Cr1 Ir2 Mg1 [P4/mmm, #123] by r2SCAN + spin-orbit coupling => orbital moments (spins along b, Cr) 0.051 μB, orbital moments (spins along c, Cr) 0.055 μB
C<sub>12</sub>H<sub>16</sub>N<sub>6</sub>O<sub>6</sub> [P2<sub>1</sub>/c] by r2SCAN+rVV10 => energy above hull 414 meV/atom, cohesive energy 4.55 eV/atom, density 1.61 g/cm³
TlAgHfSeS<sub>2</sub> [P2<sub>1</sub>/m] by DFT-r2SCAN => energy above hull 14 meV/atom, cohesive energy 4.34 eV/atom, density 7.28 g/cm³, formation energy with spin-orbit coupling -1.016 eV/atom
Zr<sub>3</sub>Pt<sub>2</sub>NiGe<sub>3</sub> [P3m1], +0.5% biaxial strain parallel to (11-20) by r2SCAN+SOC => calculated band gap 0.81 eV
VAlB4 [P6/mmm] by DFT-r2SCAN => density 4.11 g/cm³, energy above competing phases 39 meV/atom, cohesive energy 5.88 eV/atom, states at Fermi level 0.16 per eV per atom
Pt5Ag7 [Pm] by r2SCAN+D4 => energy of formation -0.04 eV per atom
Sc<sub>3</sub>PdIn<sub>3</sub>Ge<sub>2</sub> [P-62m] by DFT-r2SCAN => field gradient Vzz (Sc) -0.05 ×10²¹ V/m², field gradient's asymmetry (Sc) 0.66, quadrupole coupling size (Sc) 0.272 MHz, highest NQR line (Sc) 0.056 MHz, field gradient Vzz (Pd) -0.19 ×10²¹ V/m², field gradient's asymmetry (Pd) 0.00
Rb<sub>2</sub>MgUTe<sub>4</sub> [P2/m] by r2SCAN+rVV10 => volume 36.1 Å³ per atom